DFT results

With r²SCAN, we obtain for LaRuIrP2 (P4/nmm) an Ir–P nearest-neighbor distance of 2.37 Å, a Ru–P nearest-neighbor distance of 2.42 Å and a La–P nearest-neighbor distance of 3.11 Å.
With PBEsol, we obtain for an isolated sheet of copper(II) chloride (CuCl2) (-1.2% uniaxial strain in its plane, at right angles to a shortest lattice vector) (remark: doubtful: a missing or small moment may come from starting with too little spin, or none) a mean density of states in a window of roughly ±0.2 eV centred on EF of 1.071 states/eV per atom.
With r²SCAN, we obtain for Sr2Pd4GaGe3 (No. 115) an elastic shear modulus of 30.1 GPa, a Young's modulus E of 81.3 GPa, a transverse contraction ratio of 0.35, a theoretical density of 7.47 g/cm³, a K of 91.6 GPa and a universal anisotropy factor AU of 0.83.
Calculations on HfZr3Ni2 (P4mm) with r²SCAN yield a Hf 5d PDOS at EF (states/eV/Hf atom) of 0.61, a Zr 4d PDOS at EF (states/eV/Zr atom) of 0.70 and a Ni 3d PDOS at EF (states/eV/Ni atom) of 0.48.
Calculations on IrMoO6 (No. 148) with r2SCAN+U yield a net spin moment of 0.00 Bohr magnetons per atom.
With r²SCAN, we obtain for AgScTe2O8 (Cmmm) (remark: without LO-TO splitting) an ω_max(Γ) of 722 cm⁻¹.
Calculations on Tutton salt Tl2Mn(SO4)2·6H2O with HSE06 yield a calculated Eg of 4.94 eV.
Calculations on BeCdSn2As4 (No. 121) (at 600 K) with r2SCAN+rVV10 yield an a-axis lattice thermal conductivity of 6.5 W m⁻¹ K⁻¹, a LTC along the b-axis of 6.5 W m⁻¹ K⁻¹ and a lattice part of the thermal conductivity along c of 5.1 W m⁻¹ K⁻¹.